Computed values

## Pb2In4Cd2Mn (C2/m), wavelength: 633, thickness: 10
DFT-r2SCAN results
minimum plasma energy over polarizations: 4.57 eV
intermediate-to-maximum principal plasma frequency ratio: 0.95
reflectance at 633 nm: 79 %
plasmonic quality factor −ε_1/ε_2 at 633 nm: 1.14
CIE 1976 lightness (L*): 91
a*: 1

## Li3Y13O10N6 (R-3m)
DFT-r2SCAN results
minimum plasma energy over polarizations: 0.02 eV
intermediate-to-maximum principal plasma frequency ratio: 1
solar absorptance α_s (flat surface): 45 %
visible light transmittance of a film 10 nm thick: 97 %
plasmonic quality factor −ε_1/ε_2 at 633 nm: 2.43
reflectance at 633 nm: 44 %

## ScNiC2 (P4/nmm), wavelength: 633, thickness: 10
DFT-r2SCAN results
minimum plasma energy over polarizations: 3.93 eV
intermediate-to-maximum principal plasma frequency ratio: 0.99
reflectance at 633 nm: 49 %
plasmonic quality factor −ε_1/ε_2 at 633 nm: 0.05
CIE 1976 lightness (L*): 73
a*: 2

## Mg2La4P3S2 (P-3m1)
r2SCAN+rVV10 results
minimum plasma energy over polarizations: 1.15 eV
intermediate-to-maximum principal plasma frequency ratio: 1
solar absorptance α_s (flat surface): 56 %
visible light transmittance of a film 200 nm thick: 7 %
plasmonic quality factor −ε_1/ε_2 at 555 nm: 0.00
reflectance at 555 nm: 19 %

## KMo3S3 (P63/m)
DFT-r2SCAN results
minimum plasma energy over polarizations: 0.03 eV
intermediate-to-maximum principal plasma frequency ratio: 0.01
solar absorptance α_s (flat surface): 65 %
visible light transmittance of a film 200 nm thick: 6 %
plasmonic quality factor −ε_1/ε_2 at 555 nm: 0.00
reflectance at 555 nm: 35 %

## Ca3YO4 (R-3m)
DFT-r2SCAN results
minimum plasma energy over polarizations: 0.74 eV
intermediate-to-maximum principal plasma frequency ratio: 1
solar absorptance α_s (flat surface): 55 %
visible light transmittance of a film 10 nm thick: 84 %
plasmonic quality factor −ε_1/ε_2 at 633 nm: 1.86
reflectance at 633 nm: 69 %